DFT results

Within r²SCAN, LaMnPdGe2 [I-4m2] is found to have a local magnetic moment on La of 0.04 Bohr magnetons, a local magnetic moment on Mn of 3.86 Bohr magnetons, a local magnetic moment on Pd of 0.12 Bohr magnetons and a local magnetic moment on Ge of -0.05 Bohr magnetons.

Within r2SCAN+U+rVV10, trigonal RbCaMn2Cl8 [P-3, No. 147] is found to have a local magnetic moment on Mn of 4.04 Bohr magnetons.